Computed values

With DFT (r2SCAN), we obtain for rock-salt CsH (Fm-3m) a formation energy of -0.25 eV atom⁻¹. As measured, it has a formation enthalpy of -54.2 kJ/mol (rock-salt, 298 K).

Calculations on CuAu2PS4 (P1) with DFT (r2SCAN) (remark: without LO-TO splitting) yield an ω_max(Γ) of 501 1/cm.

With DFT (r2SCAN), we obtain for Cu2MnGeS4 (I-42m) a one-dimensional rms displacement of Cu atoms at 298 K of 0.125 Å, a one-dimensional rms displacement of Mn atoms at 298 K of 0.112 Å, a one-dimensional rms displacement of Ge atoms at 298 K of 0.088 Å and a one-dimensional rms displacement of S atoms at 298 K of 0.097 Å.

Calculations on Dy2OS2 (Pnma) with DFT (r2SCAN) (remark: 4f levels left out) yield a calculated minimum direct band gap of 2.56 eV.